Calculations on Sn3Pt2IrLa3 (P-62m, #189) with r2SCAN meta-GGA yield a cell volume of 212.8 Å³ and a number of formula units Z of 1. Calculations on bcc nickel with DFT (PBE) yield a cell volume (2 atoms) of 21.78 Å³ and a volume per atom of 10.89 Å³. Calculations on LuAlO3 (P3m1, #156) with DFT (PBE) yield a cell volume (Z = 1) of 60.64 Å³ and a volume per atom of 12.13 Å³. Calculations on Sn2SCl2 (Fdd2, #43) with r2SCAN meta-GGA yield a cell volume of 1159 Å³ and a number of atoms in the cell of 40. With DFT (PBE), we obtain for Mn6W6C (Fd-3m, #227) a cell volume (Z = 8) of 1325 Å³. Calculations on LiAu (lithium auride) (Fm-3m, #225) with r2SCAN meta-GGA yield a cell volume (Z = 4) of 144.1 Å³. With r2SCAN meta-GGA, we obtain for PtAu3Ga2 (P4/mmm) a cell volume (Z = 1) of 98.04 Å³. With r²SCAN+D3(BJ)-ATM, we obtain for SnCa2Se2S2 (Pbam, #55) a cell volume of 338.1 Å³ and a number of atoms in the cell of 14. With r2SCAN meta-GGA, we obtain for SnAl4Au3Ba2 (P-4m2, #115) a cell volume (Z = 1) of 234.1 Å³. With r²SCAN+rVV10, we obtain for pyrite-type CdSe2 (Pa-3) a cell volume (Z = 4) of 293.2 Å³. Calculations on RhPtO4 (Cmmm, #65) with r2SCAN meta-GGA yield a cell volume (Z = 2) of 127.7 Å³. Calculations on Li3NbO4 (C2/m) with DFT-LDA yield a cell volume of 142.7 Å³, a number of atoms in the cell of 16 and a volume per atom of 8.920 Å³. Calculations on Rh2BaP2 (I4/mmm, #139) with r2SCAN meta-GGA yield a cell volume of 198.2 Å³ and a number of formula units Z of 2. Calculations on BiNa2Rb (Fm-3m, #225) with PET-OMAD-S (machine-learned potential) yield a cell volume (16 atoms) of 508.8 Å³. With HSE06+D3, we obtain for TiHf2S5Se (Cm, #8) a cell volume (18 atoms) of 397.7 Å³. With DFT (PBE), we obtain for Cu3CsS2 (P-3m1, #164) a cell volume of 171.8 Å³ and a number of formula units Z of 1. Calculations on α-gallium oxide with DFT-LDA yield a cell volume (hexagonal axes, 30 atoms) of 291.0 Å³. Calculations on Wadsley–Roth Nb9O25P (I-4, #82) with r2SCAN meta-GGA yield a cell volume (70 atoms) of 938.7 Å³. Calculations on graphite (carbon) (P6_3/mmc, #194) with rVV10 yield a cell volume (4 atoms) of 35.44 Å³. With r²SCAN+D3(BJ), we obtain for Sn2HfS6 (P-3m1) a cell volume of 204.3 Å³ and a number of formula units Z of 1. With PET-OMat-S (machine-learned potential), we obtain for Ru4LaCe (F-43m, #216) a cell volume (Z = 4) of 444.5 Å³. Calculations on Hg4MgSe2Te3 (R3m, #160) with PET-OMat-S (machine-learned potential) yield a cell volume (hexagonal axes, 30 atoms) of 1019 Å³. Calculations on RhZr (Cmcm, #63) with r2SCAN meta-GGA yield a cell volume of 144.1 Å³, a number of formula units Z of 4 and a volume per atom of 18.01 Å³. With mBEEF, we obtain for Al4Ru2Ti3Sc3 (I4/mmm, #139) a cell volume of 397.7 Å³, a number of formula units Z of 2 and a volume per atom of 16.57 Å³. Calculations on Bi3InAu2Pd10 (Pmmm, #47) with DFT (PBEsol) yield a cell volume of 271.3 Å³, a number of formula units Z of 1 and a volume per atom of 16.95 Å³. Calculations on CsSbO2 (C2/c, #15) with HSE06 hybrid DFT yield a cell volume of 396.0 Å³, a number of formula units Z of 4 and a volume per atom of 24.75 Å³. With r2SCAN meta-GGA, we obtain for Ni6ScGe4 (P-6m2, #187) a cell volume (11 atoms) of 143.6 Å³ and a volume per atom of 13.05 Å³. Calculations on InCoNi (P6_3/mmc, #194) with MACE-MPA-0 (machine-learned potential) yield a cell volume (Z = 2) of 84.54 Å³. Calculations on MoBa3S6 (C2/m, #12) with DFT (PBEsol) yield a cell volume of 536.6 Å³, a number of atoms in the cell of 20 and a volume per atom of 26.83 Å³. Calculations on Ca5O8Cl2 (C2, #5) with r2SCAN meta-GGA yield a cell volume (Z = 2) of 469.2 Å³. Calculations on Co5Ge (Cmmm) with r2SCAN meta-GGA yield a cell volume (Z = 2) of 136.0 Å³. With r2SCAN meta-GGA, we obtain for Ca2YNbO6 (P21/c) a cell volume (20 atoms) of 261.4 Å³.